First-principles data

## MgCdGe₂P₃As [P1, #1], +4.5% strain applied along the [010] axis
DFT (PBEsol) results
elastic strain energy: 9.290 meV atom⁻¹
applied uniaxial stress (σ > 0 for tension): 3.047 GPa

## monoclinic Ga₂S₃ [Cc, #9], -1% strain applied along the [010] axis
DFT (PBEsol) results
elastic strain energy: 0.356 meV atom⁻¹
applied uniaxial stress (σ > 0 for tension): -0.540 GPa

## Zr₄NbCN₄ [R3m, #160], +3.6% equibiaxial strain in (0001), other strain components zero
PET-MAD-S 1.6 (machine-learned potential) results
elastic strain energy: 49.30 meV atom⁻¹
half-trace of the in-plane stress tensor (compression negative): 17.14 GPa

## UFe₂Ge₂ [I4/mmm, #139], +2% strain applied along the [001] axis
SevenNet-0 (machine-learned potential) results
elastic strain energy: 2.015 meV atom⁻¹
applied uniaxial stress (σ > 0 for tension): 2.017 GPa

## MgCN₂ [R3̄m, #166], +2% (112̄0) biaxial strain
DFT (PBEsol) results
elastic strain energy: 7.170 meV atom⁻¹
half-trace of the in-plane stress tensor (compression negative): 5.416 GPa

## ScGaN₂ [P2/m, #10], +2.4% equibiaxial strain in (100), other strain components zero
DFT (PBEsol) results
elastic strain energy: 18.76 meV atom⁻¹
half-trace of the in-plane stress tensor (compression negative): 11.46 GPa

## MgZn₅S₃Se₃ [P3m1, #156], +2.4% equibiaxial strain in (0001), other strain components zero
MACE-MPA-0 (machine-learned potential) results
elastic strain energy: 10.84 meV atom⁻¹
half-trace of the in-plane stress tensor (compression negative): 3.035 GPa

## SnSi3 [P-4m2], +1.5% uniaxial strain along [100]
DFT (PBEsol) results
elastic strain energy: 1.890 meV atom⁻¹
applied uniaxial stress (σ > 0 for tension): 1.790 GPa

## RbMgH₂F [P4/mmm, #123], +1.5% strain applied along the [110] axis
r2SCAN meta-GGA results
elastic strain energy: 0.798 meV atom⁻¹
applied uniaxial stress (σ > 0 for tension): 1.233 GPa

## Ca₃AlO [Pm3̄m, #221], +0.5% strain applied along the [110] axis
SOGGA results
remark: doubtful: the k-mesh, or the interpolation on it, may be too coarse
elastic strain energy: 0.122 meV atom⁻¹
applied uniaxial stress (σ > 0 for tension): 0.464 GPa

## WC [P4/nmm, #129], +2.25% (100) biaxial strain
PET-OMAD-S (machine-learned potential) results
elastic strain energy: 18.00 meV atom⁻¹
half-trace of the in-plane stress tensor (compression negative): 11.79 GPa

## Ag₅BrI₄ [I4/mmm, #139], -1% (110) biaxial strain
r2SCAN+D4 results
elastic strain energy: 1.209 meV atom⁻¹
half-trace of the in-plane stress tensor (compression negative): -0.732 GPa

## BaYCuSe₃ [Cmcm, #63], -3% equibiaxial strain in (001), other strain components zero
DFT (PBEsol) results
elastic strain energy: 19.39 meV atom⁻¹
half-trace of the in-plane stress tensor (compression negative): -4.500 GPa

## Hf₂FePtSb₂ [I4̄2d, #122], +2.4% equibiaxial strain in (001), other strain components zero
r2SCAN+rVV10 results
elastic strain energy: 24.43 meV atom⁻¹
half-trace of the in-plane stress tensor (compression negative): 7.817 GPa

## sphalerite (ZnS), uniaxial ε_[001] = -3%, ε⊥ = 0
r2SCAN meta-GGA results
elastic strain energy: 6.427 meV atom⁻¹
applied uniaxial stress (σ > 0 for tension): -3.364 GPa

## Mg₂C₃ [Pnnm, #58], +2.25% shear deformation between [001] and [010]
r2SCAN meta-GGA results
elastic strain energy: 0.541 meV atom⁻¹
shear stress σs: 0.616 GPa

## Cu₂ZnSiS₂Te₂ [C2, #5], -1.5% (001) biaxial strain
SCAN+rVV10 results
elastic strain energy: 4.235 meV atom⁻¹
half-trace of the in-plane stress tensor (compression negative): -1.841 GPa

## Ge₂Si₁₁C [Imm2, #44], +0.8% (100) biaxial strain
MACE-MPA-0 (machine-learned potential) results
elastic strain energy: 1.325 meV atom⁻¹
half-trace of the in-plane stress tensor (compression negative): 1.378 GPa

## MgIn₂SnO₆ [R3, #146], +1% strain applied along the [11̄00] axis
PET-OMAD-S+D3(BJ) (machine-learned potential) results
elastic strain energy: 0.724 meV atom⁻¹
applied uniaxial stress (σ > 0 for tension): 1.985 GPa

## SrPbTeO₆ [P312, #149], +3% shear deformation between [0001] and [112̄0]
r2SCAN+rVV10 results
elastic strain energy: 1.687 meV atom⁻¹
shear stress σs: 1.178 GPa

## Sr₃Bi₂Se₆ [R3̄m, #166], -1.5% strain applied along the [11̄00] axis
r2SCAN+D3(BJ)-ATM results
elastic strain energy: 1.302 meV atom⁻¹
applied uniaxial stress (σ > 0 for tension): -0.925 GPa

## zinc-blende AlAs [F-43m], -2% biaxial strain in the (111) plane
MACE-MPA-0+D3(BJ) (machine-learned potential) results
elastic strain energy: 9.844 meV atom⁻¹
half-trace of the in-plane stress tensor (compression negative): -3.496 GPa

## MgCdPbZnSe4 [I-4], +2% uniaxial strain along [110], other dimensions held
vdW-DF2 results
elastic strain energy: 1.728 meV atom⁻¹
applied uniaxial stress (σ > 0 for tension): 0.941 GPa

## YSc₂AlN₄ [R3̄m, #166], -0.8% (101̄0) biaxial strain
r2SCAN+D3(BJ)-ATM results
elastic strain energy: 2.021 meV atom⁻¹
half-trace of the in-plane stress tensor (compression negative): -3.628 GPa